DFT results

When HfPdSi in Pnma is calculated with DFT (PBEsol), the conventional cell volume is 188.8 Å³ and the number of atoms in the cell is 12.
When intermetallic Pd2InGa in No. 123 is calculated with DFT (PBEsol), the cell volume (4 atoms) is 63.05 Å³ and the volume per atom is 15.76 Å³.